Within PBEsol+SOC, InIrRuY2 (Imm2) is found to have a plasma frequency along the a axis of 3.0 eV, an ωp (E ∥ b) of 3.0 eV and a c-axis plasma frequency of 2.9 eV.
Within r2SCAN meta-GGA, LaNiZn (P-62m) is found to have a plasma frequency along the a axis of 3.2 eV and a c-axis plasma frequency of 4.4 eV.
N5Ta4 (I4/m) was studied in r2SCAN meta-GGA, where its ωp equals 5.3 eV, its rms Fermi velocity √⟨v_F²⟩ equals 0.87 ×10⁶ m/s, its Allen–Dynes logarithmically averaged phonon energy equals 9.6 meV, its Allen–Dynes root-mean-square phonon frequency ω2 equals 24 meV, its product λ⟨ω²⟩ of electron-phonon coupling strength and mean-square phonon energy equals 840 meV² and its phonon energy at 50% of the integrated e-ph coupling strength λ equals 8.9 meV.
C15 NbCr2 (Fd-3m) was studied in r2SCAN meta-GGA, where its ωp equals 4.0 eV, its rms Fermi velocity √⟨v_F²⟩ equals 0.28 ×10⁶ m/s, its Allen–Dynes logarithmically averaged phonon energy equals 20 meV, its Allen–Dynes root-mean-square phonon frequency ω2 equals 24 meV, its product λ⟨ω²⟩ of electron-phonon coupling strength and mean-square phonon energy equals 540 meV² and its phonon energy at 50% of the integrated e-ph coupling strength λ equals 22 meV.
Within r2SCAN meta-GGA, ErP (Fm-3m) is found to have an ωp of 2.0 eV, an rms Fermi velocity √⟨v_F²⟩ of 0.66 ×10⁶ m/s, a N_↑(EF) + N_↓(EF) of 0.08 per eV per atom, an EPC constant λ of 0.10, an electron-phonon coupling parameter for transport of 0.11 and an energy below which phonons contribute 50% of the transport coupling constant λtr of 31 meV.
LaRhSi2 (Cmcm) was studied in r2SCAN meta-GGA, where its ωp equals 4.6 eV, its rms Fermi velocity √⟨v_F²⟩ equals 0.59 ×10⁶ m/s, its Allen–Dynes logarithmically averaged phonon energy equals 16 meV, its Allen–Dynes root-mean-square phonon frequency ω2 equals 21 meV, its product λ⟨ω²⟩ of electron-phonon coupling strength and mean-square phonon energy equals 310 meV² and its phonon energy at 50% of the integrated e-ph coupling strength λ equals 14 meV.
PdSnY (P-62m) was studied in PBEsol+SOC, where its plasma frequency along the a axis equals 2.4 eV and its c-axis plasma frequency equals 3.7 eV.
CuInLu (P-62m) was studied in r2SCAN meta-GGA, where its plasma frequency along the a axis equals 2.7 eV and its c-axis plasma frequency equals 6.1 eV.
Within PBEsol+SOC, CrB-type BTa is found to have an ωp of 4.5 eV, an rms Fermi velocity √⟨v_F²⟩ of 0.66 ×10⁶ m/s, a N_↑(EF) + N_↓(EF) of 0.20 per eV per atom, an EPC constant λ of 0.23, an electron-phonon coupling parameter for transport of 0.22 and an energy below which phonons contribute 50% of the transport coupling constant λtr of 23 meV.